Simulation summary

TbNiGe2 [Cmcm], (131) surface by RPBE -> non-dissociative N₂ adsorption energy with the RPBE functional -0.30 eV